compound & space group & theory & result \\
\hline
hexagonal Ni$_{3}$Co$_{2}$Ti$_{3}$ & P$\bar{6}$2m, no. 189 & r2SCAN+rVV10 & volume of the unit cell 99.39 Å³; number of atoms in the cell 8 \\
triclinic BC$_{18}$OF$_{15}$ & P$\bar{1}$, no. 2 & r2SCAN+rVV10 & cell volume (70 atoms) 808.5 Å³ \\
orthorhombic Al$_{3}$AcSrO$_{7}$ & Cmm2, no. 35 & r²SCAN & unit cell volume (48 atoms) 671.0 Å³ \\
monoclinic WSSe & Pm, no. 6 & PET-MAD-S 1.6+D3(BJ) (machine-learned potential) & volume of the unit cell 232.2 Å³; number of formula units Z 4 \\
cubic PtNi$_{3}$Ta$_{4}$Si$_{4}$ & P$\bar{4}$3m, no. 215 & PBEsol & cell volume V (12 atoms) 185.0 Å³; volume per atom 15.41 Å³ \\
Pb₂Sn₂SSeTe₂ & R3m, No. 160 & PBEsol & unit cell volume (hexagonal axes) 695.0 Å³; number of formula units Z 3 \\
monoclinic S$_{2}$SiO$_{6}$ & P2$_{1}$/c, no. 14 & LDA & unit cell volume (18 atoms) 210.7 Å³ \\
tetragonal CuAgHf$_{4}$ & P4/mmm, no. 123 & TM & unit cell volume 114.5 Å³; number of atoms in the cell 6 \\
hexagonal Be$_{3}$Co$_{2}$Sc & P6/mmm, no. 191 & r²SCAN & conventional cell volume (6 atoms) 66.42 Å³ \\
monoclinic Zn$_{8}$Cu$_{5}$Mn & C2, no. 5 & r²SCAN & cell volume (28 atoms) 378.0 Å³ \\
cubic OsNbLiGe & F$\bar{4}$3m, no. 216 & HSE06 & unit-cell volume (Z = 4) 225.9 Å³; volume per atom 14.12 Å³ \\
Ca2MgO3 & Immm & LDA & volume of the unit cell 143.9 Å³; number of formula units Z 2; volume per atom 11.99 Å³ \\
Cu3SbSe3 & Pnma & r2SCAN-L & conventional cell volume 591.6 Å³; number of formula units Z 4 \\
tetragonal YRbS$_{4}$ & P4/nbm, no. 125 & r2SCAN+rVV10 & conventional cell volume 287.0 Å³; number of atoms in the cell 12; volume per atom 23.92 Å³ \\
tetragonal WMoSr$_{2}$O$_{8}$ & I$\bar{4}$m2, no. 119 & PBEsol & volume of the conventional unit cell (24 atoms) 398.2 Å³; volume per atom 16.59 Å³ \\
KNaTl2O2 & Cm & PBEsol & unit cell volume 258.0 Å³; number of atoms in the cell 12; volume per atom 21.50 Å³ \\
monoclinic Sn$_{2}$ScSbO$_{8}$ & P2, no. 3 & r²SCAN & conventional cell volume 140.9 Å³; number of atoms in the cell 12 \\
cubic scandium nitride & - & PBEsol & unit cell volume 89.47 Å³; number of atoms in the cell 8 \\
Pt2NiAl & P4/mmm & r2SCAN+rVV10 & volume of the conventional unit cell (Z = 1) 53.64 Å³ \\
Mg2Ni2Si3 & C2/m & PET-OMat-S (machine-learned potential) & volume of the unit cell 198.2 Å³; number of formula units Z 2 \\
Ti4FeZn & P4/mmm & MACE-MPA-0 (machine-learned potential) & unit cell volume (Z = 1) 92.70 Å³; volume per atom 15.45 Å³ \\
rhombohedral NiHgO$_{2}$ & R$\bar{3}$m, no. 166 & PBEsol & conventional cell volume (hexagonal axes) 147.2 Å³; number of atoms in the cell 12 \\
monoclinic LaRaBr$_{5}$ & C2/c, no. 15 & r2SCAN+rVV10 & cell volume (28 atoms) 913.1 Å³ \\
orthorhombic Pd$_{2}$NiSi$_{3}$ & Pnma, no. 62 & r²SCAN & unit cell volume 331.2 Å³; number of atoms in the cell 24; volume per atom 13.80 Å³ \\